Calculated properties

When monoclinic Cl₂GeSeSr₄ (space group P2/m, #10) is calculated with PET-OMAD-S (machine-learned potential), the volume of the conventional unit cell is 243.7 Å³ and the number of atoms in the cell is 8.

We ran PBEsol on monoclinic Hf₃O₁₈Si₃Y₄ (space group Cm, #8) and found that its volume of the conventional unit cell is 667.7 Å³ and its number of atoms in the cell is 56.

We ran MS2 on B20 CoGe (space group P213) and found that its volume of the conventional unit cell (Z = 4) is 95.12 Å³.

We ran r2SCAN on monoclinic ordered K₀.₄Na₁.₆O (space group C2/m, #12) and found that its volume of the conventional unit cell (30 atoms) is 474.9 Å³ and its volume per atom is 15.83 Å³.

When orthorhombic Cu₃Ni (space group Cmmm, #65) is calculated with r2SCAN, the volume of the conventional unit cell is 89.60 Å³ and the number of formula units Z is 2.

We ran HSEsol on monoclinic S₄SiTl₄ (space group Cc, #9) and found that its volume of the conventional unit cell (Z = 4) is 982.1 Å³ and its volume per atom is 27.28 Å³.

When TiCo2 (space group I41/amd) is calculated with r2SCAN (remark: doubtful), the volume of the conventional unit cell is 287.7 Å³ and the number of atoms in the cell is 24.

We ran PET-OMat-S+D3(BJ) (machine-learned potential) on tetragonal AgGaS₂ and found that its volume of the conventional unit cell (16 atoms) is 339.8 Å³.